Ti5Rh4Pt [P4/mmm], (101) surface, 11.4 Å film by r²SCAN -> mean distance to the nearest neighbour 2.587 Å, distance between the film's outermost nuclei 10.59 Å, shortest distance between two atoms 2.492 Å
Ba3Ge4 [#71], (100) slab, 6.4 Å thick by r²SCAN -> mean distance to the nearest neighbour 2.903 Å, distance between the film's outermost nuclei 4.813 Å, shortest distance between two atoms 2.449 Å
RhIr3Ti2Ta2 [#69], fixed Ta2Mn2Ir3Rh cell by r²SCAN -> mean distance to the nearest neighbour 2.716 Å, mean distance from the Ti site to its 12 nearest neighbours 2.768 Å
D8m pentamolybdenum trisilicide, +1.5% strain along the [110] axis, no transverse cell relaxation by r²SCAN -> mean distance to the nearest neighbour 2.522 Å, shortest distance from Mo to its first shell of neighbours 2.447 Å, longest distance from Mo to its first shell of neighbours 3.278 Å
ordered ScSbS0.5Te2.5, 2D sheet by GGA-PBEsol -> mean distance to the nearest neighbour 2.755 Å, height between the outermost atoms 6.996 Å, lattice constant a 4.022 Å, lattice constant b 7.280 Å, mean distance from the Sc site to its 6 nearest neighbours 2.841 Å
Tl7Pt3 [#229], fixed Pt3In7 cell by r²SCAN -> mean distance to the nearest neighbour 2.798 Å, mean distance from the Tl site to its first shell of neighbours 2.899 Å
GaPd2Sr [#194], (10-10) slab, 3.8 Å thick by r²SCAN -> mean distance to the nearest neighbour 2.623 Å, distance between the film's outermost nuclei 3.471 Å, shortest distance between two atoms 2.570 Å
ordered Rb0.5Cs0.5InSe2 [#187], fixed RbCsSc2Se4 cell by r²SCAN -> mean distance to the nearest neighbour 2.938 Å, mean distance from the In site to its 6 nearest neighbours 2.771 Å
RhPd2Cr [#123], fixed CrNi2Rh cell by r²SCAN -> mean distance to the nearest neighbour 2.558 Å, mean distance from the Pd site to its 12 nearest neighbours 2.569 Å
Bi2SnGa2 [#139], (101) slab, 3.7 Å thick by GGA-PBEsol -> mean distance to the nearest neighbour 2.971 Å, distance between the film's outermost nuclei 2.752 Å, shortest distance between two atoms 2.928 Å
LaAg2Zn, (11-20) film, about 11 Å thick (on the ordered crystal's own axes), with Cu for the outermost Ag by GGA-PBEsol -> mean distance to the nearest neighbour 2.691 Å, height between the outermost atoms 8.941 Å, distance from a replaced site to the nearest atom of the rest of the film 2.465 Å
ordered Ga1.5Al0.5NP [#8], +1.5% strain along the [010] axis, no transverse cell relaxation by r²SCAN -> mean distance to the nearest neighbour 2.066 Å, shortest distance from Ga to its first shell of neighbours 1.973 Å, longest distance from Ga to its first shell of neighbours 2.327 Å
TaVSn [Imma], on the lattice of TaVGa by r²SCAN -> mean distance to the nearest neighbour 2.640 Å, mean distance from the Sn site to its 6 nearest neighbours 2.530 Å
MgY4Zn2Al [R-3m], (10-10) surface, 7.3 Å film by r²SCAN -> mean distance to the nearest neighbour 3.011 Å, distance between the film's outermost nuclei 6.537 Å, shortest distance between two atoms 2.884 Å
LiLaNI [R3m], on the lattice of LiLaNBr by GGA-PBEsol -> mean distance to the nearest neighbour 2.152 Å, mean distance from the I site to its 3 nearest neighbours 2.620 Å
InPdGd [#189], (10-10) slab, 19.7 Å thick by GGA-PBEsol -> mean distance to the nearest neighbour 2.835 Å, distance between the film's outermost nuclei 18.05 Å, shortest distance between two atoms 2.747 Å
CaCs2ClI3 [#71], (100) slab, 10.7 Å thick by HSE06 -> mean distance to the nearest neighbour 3.205 Å, distance between the film's outermost nuclei 8.777 Å, shortest distance between two atoms 2.622 Å
NaAu2Cl3 [I4/mmm], on the lattice of NaAg2Cl3 by r²SCAN -> mean distance to the nearest neighbour 2.756 Å, mean distance from the Au site to its 6 nearest neighbours 2.775 Å
Zn8Pt [#139], fixed PtPd8 cell by r²SCAN -> mean distance to the nearest neighbour 2.751 Å, mean distance from the Zn site to its 12 nearest neighbours 2.770 Å
Ti3GeO [#63], fixed Zr3GeO cell by r²SCAN -> mean distance to the nearest neighbour 2.376 Å, mean distance from the Ti site to its 2 nearest neighbours 2.304 Å
V2TiBaO8 [#164], (10-10) slab, 4.8 Å thick by HSE06 -> mean distance to the nearest neighbour 1.736 Å, distance between the film's outermost nuclei 3.575 Å, shortest distance between two atoms 1.607 Å
BaCaMnO4 [I4mm], +1.5% uniaxial strain along [001], other dimensions held by HSE06 -> mean distance to the nearest neighbour 2.079 Å, shortest distance from Ca to its first shell of neighbours 2.435 Å, longest distance from Ca to its first shell of neighbours 2.990 Å
Al2Pt3Cu3Ni2 [#6], fixed Ni2Cu3Ag3Al2 cell by r²SCAN -> mean distance to the nearest neighbour 2.582 Å
Al3ZnTi2 [#65], (100) slab, 3.8 Å thick by r²SCAN -> mean distance to the nearest neighbour 2.699 Å, distance between the film's outermost nuclei 1.991 Å, shortest distance between two atoms 2.671 Å
Cd2Al [Immm], on the lattice of Ag2Al by r²SCAN -> mean distance to the nearest neighbour 2.759 Å, mean distance from the Cd site to its first shell of neighbours 2.905 Å
YIn2GaN4 [P3m1], on the lattice of ScIn2GaN4 by r²SCAN -> mean distance to the nearest neighbour 2.055 Å, mean distance from the Y site to its 4 nearest neighbours 2.169 Å
ScFeC2 [P4/nmm], (100) surface, 8.3 Å film by r²SCAN -> mean distance to the nearest neighbour 1.757 Å, distance between the film's outermost nuclei 6.834 Å, shortest distance between two atoms 1.295 Å